First-principles data

crystal  space group  system  theory  result
MnVO4  Imma  (001) surface  r²SCAN  ΔE_ads(H2O) with the XC functional of this run -0.72 eV; ΔE_ads(NH3) with the XC functional of this run -0.92 eV; adsorption energy difference (H2O minus NH3) with the functional used in the calculation 0.21 eV
SnGeTe2  R3m  sheet, 1 layer  DFT-LDA  cleavage energy E_cl 0.54 J/m²
LaY(AsO4)2  I-4  for T = 300 K  r²SCAN  frequency below which phonons contribute 50% of κ_L in 100 nm grains 92 cm-1; frequency below which phonons contribute 90% of κ_L in 100 nm grains 236 cm-1
(131) PrSn2 surface  Cmmm  -  r2SCAN+rVV10  WF 3.67 eV
Cs2GdScS4  P-3m1  -  r2SCAN+rVV10  net spin moment 0.00 Bohr magnetons per atom
BaSrHf2O6  I-42m  mobile electrons  HSE06 + spin-orbit coupling  highest power factor normalised by the relaxation time at 300 K 7.4 ×10¹⁰ W/(m K² s); highest power factor normalised by the relaxation time at 600 K 28 ×10¹⁰ W/(m K² s); highest power factor normalised by the relaxation time at 900 K 57 ×10¹⁰ W/(m K² s)
K2ThMo3O12  C2/c  -  r2SCAN + spin-orbit coupling  valence-band spin splitting 0.00 meV; valence-band spin-splitting coefficient α 0.00 eV Å; SOC-induced conduction-band spin splitting 0.00 meV; SOC-induced spin-splitting parameter α (conduction band) 0.00 eV Å
Cs2Ag2TiTe4  C222  -  DFT-LDA  effective mass of electrons 0.76 m0
Mg(NH3)2Br2  Pnma  -  r2SCAN+rVV10  average QTAIM charge of Mg 1.73 e; average QTAIM charge of N -1.27 e; average QTAIM charge of H 0.41 e; average QTAIM charge of Br -0.83 e
(101) Mn5Si surface  C2/m  -  r²SCAN  WF 4.09 eV
PbSbO2I  Cmcm  -  r²SCAN  Fröhlich α for holes 3.0; dimensionless Fröhlich coupling strength for conduction electrons 1.7
Sr2CaWO6  Fm-3m  p-type transport  r2SCAN + spin-orbit coupling  highest power factor normalised by the relaxation time at 300 K 32 ×10¹⁰ W/(m K² s); highest power factor normalised by the relaxation time at 600 K 58 ×10¹⁰ W/(m K² s); highest power factor normalised by the relaxation time at 900 K 68 ×10¹⁰ W/(m K² s)
HfMnZn4  F-43m  -  r²SCAN  magnitude of the Mn quadrupole coupling constant 14.0 MHz; highest-frequency Mn NQR line 4.21 MHz; Zn-site V_zz 1.02 ×10²¹ V/m²; electric field gradient asymmetry η at the zinc nucleus 0.08; magnitude of the Zn quadrupole coupling constant 3.02 MHz; highest-frequency Zn NQR line 0.904 MHz
FeNi3  I4/mmm  -  r²SCAN  shear modulus 96 GPa; E 251 GPa
TaRhPt  Imm2  -  AM05  enthalpy of formation -0.61 eV/atom
brannerite-type MgV2O6  C2/m  -  r²SCAN  Froehlich coupling parameter of the electron polaron 3.37; electron polaron stabilization energy 275 meV; Fröhlich electron-phonon coupling parameter for holes 2.89; stabilisation energy of the hole polaron 242 meV; hole polaron effective mass 4.3 m0